According to r²SCAN, Au₃La₂MgZn₄ in P-4m2 (remark: metallic, and in good metals electrons carry most of the heat) has a B/G ratio of 3.99, a longitudinal elastic wave velocity (vl) of 3.47 km s⁻¹, a transverse elastic wave velocity vt of 1.50 km s⁻¹, an average sound velocity of 1.70 km s⁻¹, a Debye temp. of 183 K and a κL,min of 0.47 W m-1 K-1.
According to GGA-PBEsol, Mn₂Ni₃RuSc₂ in Fmmm (remark: without LO-TO splitting) has an ω_max(Γ) of 298 cm^-1.
According to r²SCAN+rVV10, the (010) surface of PdSe₂Tl₂ in Pbam (Tl termination above Se) has a surface energy γ of 0.38 J m-2.
According to r²SCAN, Ag₃InSr₃ in C2/m has a mean Sr Bader volume of 23.2 Å³, a mean Ag Bader volume of 37.1 Å³ and a mean In Bader volume of 31.2 Å³.
According to r²SCAN, Al₃Ba₃Ga₂ in P6₃/mmc has a mean Bader effective charge QB of Ba of 1.08 e, a mean Bader effective charge QB of Ga of -1.56 e and a mean Bader effective charge QB of Al of -0.04 e.
According to r²SCAN+rVV10 with HSE06 band edges, Si on As's site in LaAs2 in P21/c (site 4e at 0.28 0.62 0.45) has a (0/−1) thermodynamic transition level above the valence band edge of 0.18 eV and a (0/−1) thermodynamic transition level below the conduction band edge of 0.22 eV.
According to r²SCAN, Ca3Co2Sn7 in Cmmm has a bulk modulus K of 57 GPa.
At the HSE level, BaFLaS₂ in P4/nmm shows a computed Eg of 1.24 eV.